compound  space group  method  result
SnTe  Pnma  vdW-DF-cx  unit cell volume 245.8 Å³; number of formula units Z 4
LaRbS2  R-3m  r2SCAN  unit cell volume (hexagonal axes) 370.1 Å³; number of atoms in the cell 12
Cd3S6Se2Zn5  P3m1  r2SCAN  unit cell volume (16 atoms) 359.1 Å³
F6NiTi  R-3  r²SCAN+U  unit cell volume (hexagonal axes) 302.6 Å³; number of atoms in the cell 24; volume per atom 12.61 Å³
La2O5SeTi2  P4/mmm  SevenNet-l3i5 (machine-learned potential)  unit cell volume (Z = 1) 147.1 Å³
Fe23O33  C2/m  r²SCAN+U  unit cell volume 1338 Å³; number of atoms in the cell 112; volume per atom 11.95 Å³
Al3O6V  Pc  PBE  unit cell volume 183.0 Å³; number of formula units Z 2; volume per atom 9.150 Å³
Fe2O3  P-31c  r²SCAN+U  unit cell volume (20 atoms) 214.0 Å³
Br2ClTl3  P-6m2  PBE  unit cell volume 223.6 Å³; number of atoms in the cell 6; volume per atom 37.27 Å³
AgLa2CoO6  P21/c  PBE  unit cell volume 261.2 Å³; number of formula units Z 2; volume per atom 13.06 Å³
BiPTa7  C2/m  r²SCAN+rVV10  unit cell volume (Z = 8) 1336 Å³
SeZn  P6_3/mmc  SevenNet-l3i5 (machine-learned potential)  unit cell volume 77.56 Å³; number of formula units Z 2
CuMnS2  Cm  r2SCAN  unit cell volume 137.2 Å³; number of formula units Z 2
Cs2RbSe4U  P2/m  r²SCAN+rVV10  unit cell volume (Z = 1) 293.7 Å³
Sn2OFBr  Cmme  mBEEF  unit cell volume 420.9 Å³; number of atoms in the cell 20
MgSc2HfO  P4/mmm  r2SCAN  unit cell volume 88.71 Å³; number of atoms in the cell 5
SbRh3  Pm-3m  OFR2  unit cell volume 59.79 Å³; number of formula units Z 1
w-BN  P63mc  PBE+D3(BJ)  unit cell volume (Z = 2) 23.58 Å³; volume per atom 5.894 Å³
C2SiSnY6  Fm-3m  vdW-DF3-opt1  unit cell volume 883.9 Å³; number of formula units Z 4
Al3As2Sb  P3m1  PBEsol  unit cell volume (Z = 1) 149.6 Å³
AlAs2Sc  P3m1  r2SCAN  unit cell volume (4 atoms) 102.8 Å³
Ti5Pt3  Cmmm  MACE-MPA-0 (machine-learned potential)  unit cell volume (Z = 2) 254.7 Å³; volume per atom 15.92 Å³
La2Rh7  R-3m  r2SCAN  unit cell volume (hexagonal axes) 961.7 Å³; number of atoms in the cell 54; volume per atom 17.81 Å³
Mn2O9RhSr3  P-3m1  r²SCAN+U  unit cell volume 172.1 Å³; number of formula units Z 1; volume per atom 11.47 Å³
ZnGaAsS  R3m  PBEsol  unit cell volume (hexagonal axes) 252.4 Å³; number of atoms in the cell 12
MgTi8O16  P1  r²SCAN+U  unit cell volume 270.8 Å³; number of formula units Z 1
AlFe3Ti2  P6_3/mmc  r2SCAN  unit cell volume (Z = 2) 162.2 Å³
Ba2CuIr  R3m  PBEsol  unit cell volume (hexagonal axes) 401.2 Å³; number of formula units Z 3
Ba3O12Sc2SrTa2  Pn-3m  r2SCAN  unit cell volume 551.6 Å³; number of atoms in the cell 40; volume per atom 13.79 Å³
CsRbMgFeH6  P3m1  AM05  unit cell volume 158.4 Å³; number of formula units Z 1; volume per atom 15.84 Å³
B2Cr3O12Sr3  P-62m  PBE+U  unit cell volume 241.8 Å³; number of formula units Z 1
AlGaInN3  C2/m  MACE-MPA-0 (machine-learned potential)  unit cell volume 249.4 Å³; number of formula units Z 4